Computed values

crystal & space group & system & expt. & theory & result \\
\hline
RhTi2 & I4/mmm & (001) in-plane biaxial strain of -3.6%, no out-of-plane cell relaxation & - & HISS & lowest zone-centre optic mode frequency (negative when imaginary) 208.6 cm-1 \\
Al3Hf2Nb2 & P6/mmm & - & - & PET-OMat-S (machine-learned potential) & lowest zone-centre optic mode frequency (negative when imaginary) 106.8 cm-1 \\
AgLiO4S & I-4 & - & - & r2SCAN+D3(BJ) & lowest zone-centre optic mode frequency (negative when imaginary) 80.37 cm-1; average high-frequency dielectric constant 2.528; polarization-averaged long-wavelength refractive index 1.590; optical birefringence (extraordinary minus ordinary) 0.012 \\
alpha-niobium dioxide & - & [001], [110] shear strain component = +1.2% & - & r2SCAN & lowest zone-centre optic mode frequency (negative when imaginary) 72.02 cm-1 \\
HfS2SnTe2 & P3m1 & - & - & rev-vdW-DF2 & lowest zone-centre optic mode frequency (negative when imaginary) 18.79 cm-1 \\
CaSn2 & P-3m1 & - & - & HSE06 & lowest zone-centre optic mode frequency (negative when imaginary) 125.8 cm-1 \\
FH2K3 & I4/mmm & - & - & vdW-DF & lowest zone-centre optic mode frequency (negative when imaginary) 79.84 cm-1 \\
Hg4Pb2STe5 & P3m1 & cell parameters taken from Cd2Hg4STe5 & - & r2SCAN & lowest zone-centre optic mode frequency (negative when imaginary) -29.24 cm-1 \\
cobalt monoboride & Pnma & -3% (010) biaxial strain & - & HSE06 & lowest zone-centre optic mode frequency (negative when imaginary) 200.0 cm-1 \\
Ag2CdS4Zr & I-42m & - & - & HSE06 & lowest zone-centre optic mode frequency (negative when imaginary) 41.52 cm-1 \\
Ba2Bi3 & Immm & -2% biaxial strain in the (001) plane & - & PBEsol & lowest zone-centre optic mode frequency (negative when imaginary) 34.25 cm-1 \\
ordered Mg0.5Cd0.5O & Pmmn & - & - & PET-MAD-S 1.6 (machine-learned potential) & lowest zone-centre optic mode frequency (negative when imaginary) 97.10 cm-1; lattice thermal conductivity at room temperature, averaged over x, y and z 6.416 W/(m K); orientation-averaged phonon thermal conductivity at room temperature for isotopically pure material 6.473 W/(m K) \\
Ca4O10Zr3 & I4/mmm & - & - & MACE-MPA-0 (machine-learned potential) & lowest zone-centre optic mode frequency (negative when imaginary) -159.2 cm-1 \\
As2Se3 & P-3m1 & +2.4% biaxial strain in the (0001) plane, other dimensions held & - & SevenNet-l3i5+D3(BJ) (machine-learned potential) & lowest zone-centre optic mode frequency (negative when imaginary) -29.89 cm-1 \\
BiO2Y2 & I4/mmm & - & - & PBEsol & lowest zone-centre optic mode frequency (negative when imaginary) 62.16 cm-1 \\
wurtzite zinc sulfide & - & -1% (10-10) biaxial strain & unstrained ZnS (cubic, F-43m): thermal conductivity = 0.27 W/(cm K), or 27 W/(m K) (300 K); unstrained ZnS (sphalerite, F-43m): thermal conductivity = 26.6 W/(m K); unstrained ZnS (wurtzite, P63mc): thermal conductivity = 27 W/(m K) (in the basal plane) & PBEsol & lowest zone-centre optic mode frequency (negative when imaginary) 67.07 cm-1; lattice thermal conductivity at room temperature, averaged over x, y and z 41.05 W/(m K); 300 K lattice thermal conductivity (LTC) transverse to the c axis 40.91 W/(m K); phonon thermal conductivity along the c-axis at room temperature 41.33 W/(m K); orientation-averaged phonon thermal conductivity at room temperature for isotopically pure material 46.89 W/(m K) \\
NiTi2 & I4/mmm & +2.4% (001) biaxial strain & - & PET-OMAD-S (machine-learned potential) & lowest zone-centre optic mode frequency (negative when imaginary) 175.5 cm-1 \\
Sb2Se2Te & R-3m & uniaxial ε_[11-20] = -3%, ε⊥ = 0 & - & rVV10 & lowest zone-centre optic mode frequency (negative when imaginary) 47.20 cm-1 \\
ordered Ba0.5Sr1.5Zn & P4mm & uniaxial ε_[001] = +2%, ε⊥ = 0 & - & SevenNet-0 (machine-learned potential) & lowest zone-centre optic mode frequency (negative when imaginary) 29.69 cm-1 \\
Ca2CuPd & Fm-3m & - & - & PBEsol & lowest zone-centre optic mode frequency (negative when imaginary) 66.55 cm-1; electron-phonon coupling strength λ 0.339; electronic mean free path at room temperature 10.59 nm \\
barium metatantalate & P4/mmm & - & - & MACE-MPA-0 (machine-learned potential) & lowest zone-centre optic mode frequency (negative when imaginary) 51.04 cm-1 \\
AgCu4 & I4/m & - & - & HSE06 & lowest zone-centre optic mode frequency (negative when imaginary) 118.4 cm-1 \\
Ga6In2SSe7 & P3m1 & - & - & rVV10 & lowest zone-centre optic mode frequency (negative when imaginary) 11.55 cm-1 \\
As2BaRh2 & I4/mmm & cell parameters taken from BaRh2P2 & - & r2SCAN & lowest zone-centre optic mode frequency (negative when imaginary) 97.66 cm-1 \\
aluminum nitride & R3m & - & AlN (2H, P63mc): thermal conductivity = 2.85 W/(cm K); AlN (P63mc): thermal conductivity = 170 W/(m K) (manufacturer's data) & PBEsol & lowest zone-centre optic mode frequency (negative when imaginary) 136.5 cm-1; lattice thermal conductivity at room temperature, averaged over x, y and z 204.8 W/(m K); 300 K lattice thermal conductivity (LTC) transverse to the c axis 227.8 W/(m K); orientation-averaged phonon thermal conductivity at room temperature for isotopically pure material 205.0 W/(m K) \\
monoclinic indium germanate & - & (001) in-plane biaxial strain of +1.5%, no out-of-plane cell relaxation & - & r2SCAN & lowest zone-centre optic mode frequency (negative when imaginary) 53.76 cm-1; average high-frequency dielectric constant 3.643; polarization-averaged long-wavelength refractive index 1.909 \\
BaPtGa3 & I4mm & - & - & PBEsol & lowest zone-centre optic mode frequency (negative when imaginary) 73.12 cm-1 \\
Tl4BiSb3 & I4/mmm & on the lattice of In4BiSb3 & - & HSE06+D3(BJ) & lowest zone-centre optic mode frequency (negative when imaginary) -75.94 cm-1 \\
O8Si2TaY & I-4m2 & - & - & r2SCAN & lowest zone-centre optic mode frequency (negative when imaginary) 122.4 cm-1; lattice thermal conductivity at room temperature, averaged over x, y and z 13.57 W/(m K); 300 K lattice thermal conductivity (LTC) transverse to the c axis 12.80 W/(m K); phonon thermal conductivity along the c-axis at room temperature 15.09 W/(m K); orientation-averaged phonon thermal conductivity at room temperature for isotopically pure material 13.59 W/(m K) \\
Ti2TaMo3 & Cmmm & +1% uniaxial strain along [100] & - & r2SCAN & lowest zone-centre optic mode frequency (negative when imaginary) 119.8 cm-1 \\
CdMg2Se4Zn & Cm & +0.8% (001) biaxial strain & - & r2SCAN & lowest zone-centre optic mode frequency (negative when imaginary) 45.79 cm-1; average high-frequency dielectric constant 5.189; polarization-averaged long-wavelength refractive index 2.278 \\
Ba2CdO6Se & Fm-3m & - & - & LDA & lowest zone-centre optic mode frequency (negative when imaginary) 66.33 cm-1 \\